Computed values

According to LDA, intermetallic CoFe7 (space group Fm-3m, #225) (remark: another spin order may be lower) has a magnetic moment per formula unit of 13.85 μB.